Computed values

[r²SCAN with HSE06 band edges] Au on InAs(001) (remark: this method failed a lab check: a barrier's change between two contacts on one III–V crystal; this method failed a lab check: a barrier's change between two nitrides or other such compounds on Si or Ge): hole Schottky barrier = 0.627 eV; vs measured: Au on InAs: Schottky barrier for holes = 0.47 eV (interface Fermi level relative to valence band maximum)
[r²SCAN+U] Ba3SrFe2O9 in P-3m1 (remark: has imaginary modes): maximum imaginary frequency in the phonon spectrum (given as negative) = -163 1/cm, ω_max = 687 1/cm
[DFT-r2SCAN] Sr2CaMg6Sb6 in P-31m: volumetric mass density = 4.054 g/cm3, ⟨d_NN⟩ = 2.955 Å, a-axis lattice constant = 8.148 Å, c-axis lattice parameter = 7.778 Å, average distance d_avg from Ca to the 6 nearest atoms = 3.338 Å, average distance d_avg from Sr to the 6 nearest atoms = 3.373 Å
[DFT-r2SCAN] Co4Ni2Rh3 in C2/m: magnetic moment = 1.3 μ_B/atom